First-principles data

Compound, Space group, Theory, 44 component of the elastic stiffness tensor in Voigt notation [GPa], 55 component of the elastic stiffness tensor in Voigt notation [GPa], 66 component of the elastic stiffness tensor in Voigt notation [GPa]
HfZr, Pmma, r²SCAN, 52.5, 46.1, 48.3